Simulation summary

Within r²SCAN, NaDyPd6O8 [Pm-3] (at 300 K) is found to have a median free path of the heat carriers of 67 nm, a median group speed of heat-conducting phonon modes of 2.7 km/s and a median relaxation time of heat-carrying phonons of 23 ps.
O$_2$RbY [R$\bar{3}$m, rhombohedral] (at 600 kelvin) was studied in r²SCAN, where its median free path of the heat carriers equals 5.9 nm, its median group speed of heat-conducting phonon modes equals 3.1 km/s and its median relaxation time of heat-carrying phonons equals 2.5 ps.
V3OF5 [C2/m] (at 300 K) was studied in r2SCAN+U, where its median free path of the heat carriers equals 24 nm, its median group speed of heat-conducting phonon modes equals 3.1 km/s and its median relaxation time of heat-carrying phonons equals 6.7 ps.
FIrSe$_2$ [R3m, rhombohedral] (at 600 kelvin) was studied in r2SCAN+rVV10, where its median free path of the heat carriers equals 26 nm, its median group speed of heat-conducting phonon modes equals 2.6 km/s and its median relaxation time of heat-carrying phonons equals 8.6 ps.
MgV2O2F6 [P1] (at 300 K) was studied in r2SCAN+U, where its median free path of the heat carriers equals 16 nm, its median group speed of heat-conducting phonon modes equals 2.6 km/s and its median relaxation time of heat-carrying phonons equals 5.2 ps.
BPS4 [I222] (at 600 K) was studied in r2SCAN+rVV10, where its median free path of the heat carriers equals 11 nm, its median group speed of heat-conducting phonon modes equals 6.8 km/s and its median relaxation time of heat-carrying phonons equals 1.7 ps.
Ba3NbP3O [Pnma] (at 300 K) was studied in r2SCAN+rVV10, where its median free path of the heat carriers equals 40 nm, its median group speed of heat-conducting phonon modes equals 2.0 km/s and its median relaxation time of heat-carrying phonons equals 18 ps.
alpha-lithium nitridovanadate (at 300 kelvin) was studied in r²SCAN, where its median free path of the heat carriers equals 13 nm, its median group speed of heat-conducting phonon modes equals 5.7 km/s and its median relaxation time of heat-carrying phonons equals 2.0 ps.
Within r2SCAN+U, Mg$_2$O$_6$SnV [P1, triclinic] (at 300 kelvin) is found to have a median free path of the heat carriers of 67 nm, a median group speed of heat-conducting phonon modes of 4.2 km/s and a median relaxation time of heat-carrying phonons of 13 ps.
inverse trirutile Cr$_2$MoO$_6$ (at 300 kelvin) was studied in r2SCAN+U, where its median free path of the heat carriers equals 72 nm, its median group speed of heat-conducting phonon modes equals 4.2 km/s and its median relaxation time of heat-carrying phonons equals 15 ps.
Within r2SCAN+U, β′-lithium nickel phosphate (at 600 kelvin) is found to have a median free path of the heat carriers of 11 nm, a median group speed of heat-conducting phonon modes of 3.9 km/s and a median relaxation time of heat-carrying phonons of 2.8 ps.
Within r²SCAN, AlLaO$_6$Pt [P312, trigonal] (at 300 kelvin) is found to have a median free path of the heat carriers of 16 nm, a median group speed of heat-conducting phonon modes of 2.5 km/s and a median relaxation time of heat-carrying phonons of 6.6 ps.